Simulation summary

When samarium-site magnesium in NaSmSe2 (space group #166) (in the growth limit that most favours this defect) is calculated with r2SCAN+rVV10 with HSE06 band edges, the formation energy with the Fermi level at midgap is 0.03 eV.